First-principles data

r2SCAN run on Sc3HfZr4N8 [No. 166] finished: Sc 3d partial density of states at the Fermi level per eV per Sc atom = 0.25, Hf 5d partial density of states at the Fermi level per eV per Hf atom = 0.29, Zr 4d partial density of states at the Fermi level per eV per Zr atom = 0.49, N 2p partial density of states at the Fermi level per eV per N atom = 0.085
r2SCAN run on Ca5Pd2Ag [No. 140] finished: Ca 3d partial density of states at the Fermi level per eV per Ca atom = 0.49, Pd 4d partial density of states at the Fermi level per eV per Pd atom = 0.089, Ag 4d partial density of states at the Fermi level per eV per Ag atom = 0.027
r2SCAN run on YHgIn2 [No. 123] finished: Y 4d partial density of states at the Fermi level per eV per Y atom = 0.60, Hg 5d partial density of states at the Fermi level per eV per Hg atom = 0.024, In 5s partial density of states at the Fermi level per eV per In atom = 0.031, In 5p partial density of states at the Fermi level per eV per In atom = 0.23
r2SCAN+U run on sillenite-type Bi12VO20 finished: Bi 6s partial density of states at the Fermi level per eV per Bi atom = 0.019, Bi 6p partial density of states at the Fermi level per eV per Bi atom = 0.33, V 3d partial density of states at the Fermi level per eV per V atom = 1.09, O 2p partial density of states at the Fermi level per eV per O atom = 0.054
r2SCAN+rVV10 run on AgSn4Se8 [No. 166] finished: Ag 4d partial density of states at the Fermi level per eV per Ag atom = 0.037, Sn 5s partial density of states at the Fermi level per eV per Sn atom = 0.16, Sn 5p partial density of states at the Fermi level per eV per Sn atom = 0.020, Se 4p partial density of states at the Fermi level per eV per Se atom = 0.14
r2SCAN run on VNi12Si3 [No. 123] finished: V 3d partial density of states at the Fermi level per eV per V atom = 0.85, Ni 3d partial density of states at the Fermi level per eV per Ni atom = 0.27, Si 3p partial density of states at the Fermi level per eV per Si atom = 0.17
r2SCAN run on Ca2Ni17 [R-3m] finished: Ca 3d partial density of states at the Fermi level per eV per Ca atom = 0.12, Ni 3d partial density of states at the Fermi level per eV per Ni atom = 0.94
r2SCAN run on Ir3ZnAl2 [No. 123] finished: Ir 5d partial density of states at the Fermi level per eV per Ir atom = 0.20, Zn 3d partial density of states at the Fermi level per eV per Zn atom = 0.015, Al 3p partial density of states at the Fermi level per eV per Al atom = 0.079